Formula	Space group	Case	Method	Result
zinc blende beryllium monosulfide	F-43m	at a pressure of 3 GPa	DFT (PBEsol)	volume per atom 13.7 Å³/atom
rhombohedral Li<sub>3</sub>Co<sub>5</sub>O<sub>8</sub>	R-3m	-	r2SCAN+U	energy of the lowest non-ferromagnetic order relative to the ferromagnetic state -108.1 meV per magnetic atom